compound & space group & case & functional & result \\
\hline
rhombohedral TiVN$_2$ & R$\bar{3}$m, #166 & +2.4% axial strain in the [11$\bar{2}$0] direction & GGA-PBEsol & density of electronic states g(E) within roughly 0.2 eV on either side of the Fermi level 0.544 states/eV per atom; average v$_F$ 4.601 10⁵ m/s; energy difference ΔE with respect to the unstrained lattice 7.052 meV per atom; applied uniaxial stress (σ > 0 for tension) 10.31 GPa \\
tetragonal SbSeO & I4/mmm, #139 & with the lattice vectors of SbSO & GGA-PBEsol & density of electronic states g(E) within roughly 0.2 eV on either side of the Fermi level 0.131 states/eV per atom \\
ZrNbCN & P4/mmm & - & LAK & density of electronic states g(E) within roughly 0.2 eV on either side of the Fermi level 0.382 states/eV per atom; average v$_F$ 7.493 10⁵ m/s \\
hexagonal Ti$_3$Co$_3$GeSi$_2$ & P$\bar{6}$, #174 & +1.5% axial strain in the [0001] direction & TPSS & density of electronic states g(E) within roughly 0.2 eV on either side of the Fermi level 0.701 states/eV per atom \\
orthorhombic Y$_3$TiN$_4$ & Cmmm, #65 & - & r2SCAN+rVV10 & density of electronic states g(E) within roughly 0.2 eV on either side of the Fermi level 0.202 states/eV per atom \\
La2AuGe & Fm-3m & - & mBEEF & density of electronic states g(E) within roughly 0.2 eV on either side of the Fermi level 1.224 states/eV per atom; average v$_F$ 2.537 10⁵ m/s \\
hexagonal Cu$_3$Zn & P6$_3$/mmc, #194 & - & AM05 & density of electronic states g(E) within roughly 0.2 eV on either side of the Fermi level 0.263 states/eV per atom \\
tetragonal InSe & I4/mmm, #139 & - & LAK & density of electronic states g(E) within roughly 0.2 eV on either side of the Fermi level 0.129 states/eV per atom \\
monoclinic CoAl$_2$Si$_2$ & C2/m, #12 & - & SCAN & density of electronic states g(E) within roughly 0.2 eV on either side of the Fermi level 0.275 states/eV per atom \\
hexagonal Hf$_4$AlPC$_2$ & P$\bar{6}$m2, #187 & - & r2SCAN+SOC & density of electronic states g(E) within roughly 0.2 eV on either side of the Fermi level 0.360 states/eV per atom \\
cubic MgZrRhIn & F$\bar{4}$3m, #216 & - & N12-SX & density of electronic states g(E) within roughly 0.2 eV on either side of the Fermi level 0.382 states/eV per atom; average v$_F$ 5.022 10⁵ m/s \\
tetragonal AuZn & I4$_1$/amd, #141 & - & r2SCAN-L & density of electronic states g(E) within roughly 0.2 eV on either side of the Fermi level 0.178 states/eV per atom; average v$_F$ 12.60 10⁵ m/s \\